Computed values

Sr$_2$ZrPbO$_6$ [P2$_1$/c], La$_{Zr}$ center, substituted fraction x = 1/4; MACE-MPA-0 (machine-learned potential); substitution energy 2.49 eV
TmTl3 [Pm-3m]; r²SCAN; rms displacement along one axis at 298 K (Tm) 0.126 Å; rms displacement along one axis at 298 K (Tl) 0.125 Å
KAgMgCl$_4$ [P2$_1$/m]; r2SCAN+rVV10; energy above hull 88 meV/atom; cohesive energy 3.34 eV/atom; density 2.91 g/cm³
Ca$_4$FeN$_4$ [Ibca]; HSE; calculated least direct gap 1.79 eV
indium vanadate [I$\bar{4}$]; r2SCAN+rVV10; shear modulus 4 GPa; Young's modulus 10 GPa
CrSi3 on amorphous ZrO2; r2SCAN with HSE06 band edges (remark: a learned potential made the glass; doubtful); hole barrier 4.06 eV
Gd$_4$Zr$_3$O$_{12}$ [P$\bar{1}$]; r²SCAN; highest phonon frequency 728 cm-1; mean phonon frequency 326 cm-1; Debye temperature of the mean phonon frequency 625 K; widest phonon gap 16 cm-1; zero point energy 60.6 meV/atom; isochoric specific heat at 298 K 0.345 J/(g K)
TiVGe [P4/nmm], [001]–[110] shear strain: +3.6%; r²SCAN; calculated band gap 0.00 eV
Cu6AuAl [P-6m2]; rMS-RPBEl; volume 12.6 Å³/atom
ZrTi3B2 [P-1], -1.5% biaxial strain in the (100) plane; r²SCAN; density of states within about 0.4 eV of the Fermi level 0.672 states/eV per atom; energy relative to the unstrained cell 6.755 meV/atom; mean in-plane stress, positive in tension -5.270 GPa
BaAgCuBi$_2$ [P4/nmm]; HSE; volume 27.5 Å³/atom
Rb$_3$CmV$_2$O$_8$ [P$\bar{3}$m1]; r²SCAN; field gradient Vzz (V) -2.06 ×10²¹ V/m²; field gradient's asymmetry (V) 0.00; quadrupole coupling size (V) 2.60 MHz; highest NQR line (V) 0.556 MHz
CoPd4Pt3 [C2/m]; r²SCAN; states at the Fermi level 1.00 per eV per atom
K$_4$Re$_2$OCl$_{10}$ [Fmmm], W$_{Re}$ center, substituted fraction x = 1/4; GGA-PBEsol (remark: not the ground state); substitution energy -1.11 eV
MgHf3C4 [Pm-3m]; HSE; lowest optical phonon at the zone centre (negative if imaginary) 123.0 cm⁻¹
Al2GeO [I-42d]; r2SCAN + SOC (remark: The undoped crystal's own electrons and holes change the coefficient by 10 μV/K or more up to 10²⁰ per cm³ at 300 K, up to 10²¹ at 600 K and up to 10²¹ at 900 K, and the second set's often at heavier doping and lower temperature too. Those values hang on the overlap, and on giving electrons and holes the same relaxation time. r2SCAN can close a real gap. HSE06 gives these bands no gap); undoped Seebeck coefficient (a, 300 K) 14 μV/K; undoped Seebeck coefficient (a, 600 K) 20 μV/K; undoped Seebeck coefficient (a, 900 K) 20 μV/K; undoped Seebeck coefficient (c, 300 K) 1 μV/K; undoped Seebeck coefficient (c, 600 K) 2 μV/K; undoped Seebeck coefficient (c, 900 K) 10 μV/K
BeZn$_2$Te$_3$ [Imm2]; GGA-PBEsol; lowest optical phonon at the zone centre (negative if imaginary) 55.87 cm⁻¹; mean lattice thermal conductivity at 300 K 17.87 W/(m K); mean lattice thermal conductivity at 300 K with a single isotope of each element 18.71 W/(m K)
CaCu$_2$S$_2$ [P$\bar{3}$m1], V$_{Ca}$ center, defect formation energy minimized over growth conditions; r2SCAN with HSE06 band edges (remark: further charges may be stable); formation energy with Fermi level at valence band top (charge -2) 1.86 eV
MnFeSi$_2$ [P2$_1$], (111) surface plane; r²SCAN; surface energy 2.01 J/m2
RbCd2GaO4 [I-42m]; HSE; calculated least direct gap 2.39 eV; calculated band gap with spin-orbit coupling 2.32 eV
Sr4Tl3Pb [I4/mmm]; r²SCAN; plasma frequency 3.80 eV; rms Fermi velocity 6.28 ×10⁵ m/s; resistivity times mean free path 23.8 ×10⁻¹⁶ Ω m²; lowest plasma frequency 3.21 eV; highest plasma frequency 4.76 eV; resistivity times mean free path along best axis 17.0 ×10⁻¹⁶ Ω m²
C$_4$H$_8$N$_{10}$O$_6$ [P$\bar{1}$]; r2SCAN+rVV10 shifted to the HSE06 gap; onset of direct absorption at 1 per μm 3.35 eV; calculated onset above band gap 0.11 eV; onset of direct absorption at 10 per μm 3.65 eV; direct absorption at 589 nm 0.00 per μm; efficiency of an ideal solar cell 0.5 μm thick by direct absorption 1.7 %
Sc$_{12}$RuAl$_3$ [P4/mmm]; r²SCAN; electrons per atom (filled shells, Sc 3d) 1.9; band centre from the Fermi level (filled shells, Sc 3d) -1.22 eV; electrons per atom (filled shells, Ru 4d) 7.5; band centre from the Fermi level (filled shells, Ru 4d) -1.95 eV; electrons per atom (filled shells, Al 3p) 2.8; band centre from the Fermi level (filled shells, Al 3p) -1.86 eV
SrCaMg2Sn2 [P3m1], electrons; HSE06 + SOC; Seebeck coefficient at 600 K (doping 1e+18 per cm³) -41 μV/K; Seebeck coefficient at 600 K (doping 1e+19 per cm³) -42 μV/K; Seebeck coefficient at 600 K (doping 1e+20 per cm³) -47 μV/K; Seebeck coefficient at 600 K (doping 1e+21 per cm³) -42 μV/K